Calculated properties

## monoclinic La₆SbSe₅ (C2/m, no. 12)
r2SCAN+rVV10 results
energy above hull: 6 meV/atom
cohesive energy: 5.62 eV/atom
states at Fermi level: 0.52 per eV per atom
unenhanced Sommerfeld coefficient: 14.9 mJ/(mol K²)
density: 6.40 g/cm³
formation energy with spin-orbit coupling: -2.146 eV/atom

## rhombohedral Sc₈CTe₃S₃ (R3̄m, no. 166)
DFT (r2SCAN) results
energy above hull: 84 meV/atom
cohesive energy: 5.16 eV/atom
states at Fermi level: 0.47 per eV per atom
unenhanced Sommerfeld coefficient: 16.5 mJ/(mol K²)
density: 4.33 g/cm³
formation energy with spin-orbit coupling: -1.456 eV/atom

## monoclinic HfSi₂N₄ (C2/c, no. 15)
PET-MAD, harmonic, at constant volume, on a structure that the potential relaxed and DFT didn't results
harmonic heat capacity at 298 K by a learned potential: 105.7 J/(mol K)

## rhombohedral Ca₃Y₃MnSe₈ (R3̄m, no. 166)
r2SCAN+rVV10 results
energy above hull: 55 meV/atom
cohesive energy: 5.02 eV/atom
states at Fermi level: 0.20 per eV per atom
unenhanced Sommerfeld coefficient: 7.2 mJ/(mol K²)
density: 4.63 g/cm³

## hexagonal WC
DFT (r2SCAN) results
isochoric heat capacity (50 K): 3.2 J/(mol K)
isochoric heat capacity (100 K): 13.0 J/(mol K)
isochoric heat capacity (200 K): 26.2 J/(mol K)
isochoric heat capacity (298 K): 34.8 J/(mol K)
isochoric heat capacity (600 K): 45.0 J/(mol K)
isochoric heat capacity (1000 K): 48.0 J/(mol K)
experimental value: heat capacity = 36.09 J/(mol K) (298 K)

## tetragonal Hf₂FeAl (P4/mmm, no. 123)
DFT (r2SCAN) results
energy above hull: 88 meV/atom
cohesive energy: 5.51 eV/atom
states at Fermi level: 0.49 per eV per atom
unenhanced Sommerfeld coefficient: 4.60 mJ/(mol K²)
density: 10.53 g/cm³
formation energy with spin-orbit coupling: -0.274 eV/atom

## amorphous Si₀.₇₁La₀.₂₁B₀.₀₈O₀.₄₅₉N₀.₉₃₁
r2SCAN+rVV10 results
remark: a learned potential made the glass
vibrational entropy at 300 K: 1.68 k_B per atom
zero-point energy: 100 meV/atom

## orthorhombic WNi₆Pt₅ (Immm, no. 71)
DFT (r2SCAN) results
energy above hull: 48 meV/atom
cohesive energy: 5.48 eV/atom
states at Fermi level: 0.88 per eV per atom
unenhanced Sommerfeld coefficient: 24.7 mJ/(mol K²)
density: 16.13 g/cm³
formation energy with spin-orbit coupling: -0.117 eV/atom